Calculations on MoSiP$_4$ [R3m, no. 160] with HSE06 yield a hole Fermi surface complexity factor (HSE06) of 6.8, a smallest principal hole effective mass (HSE06) of 0.47 m_0, a maximum effective mass of holes over all directions with the HSE06 hybrid functional of 0.84 m_0, a smallest HSE06-calculated vertical energy distance from the hole band to the next band near the VB edge of 0.69 eV, an assured p-type complexity factor at the HSE06 level of 3.1 and an assured HSE06 hole DOS effective mass of 1.25 m_0.
Calculations on PtN$_2$ [Pa$\bar{3}$, no. 205] with HSE06 yield a hole Fermi surface complexity factor (HSE06) of 8.4, a smallest principal hole effective mass (HSE06) of 0.39 m_0, a maximum effective mass of holes over all directions with the HSE06 hybrid functional of 0.39 m_0, a smallest HSE06-calculated vertical energy distance from the hole band to the next band near the VB edge of 0.00 eV, an assured p-type complexity factor at the HSE06 level of 8.4 and an assured HSE06 hole DOS effective mass of 1.60 m_0.
With HSE06, we obtain for beta-Y2Si2O7 [C2/m] a hole Fermi surface complexity factor (HSE06) of 1.8, a smallest principal hole effective mass (HSE06) of 1.85 m_0, a maximum effective mass of holes over all directions with the HSE06 hybrid functional of 4.34 m_0, a smallest HSE06-calculated vertical energy distance from the hole band to the next band near the VB edge of 0.07 eV, an assured p-type complexity factor at the HSE06 level of 1.1 and an assured HSE06 hole DOS effective mass of 2.61 m_0.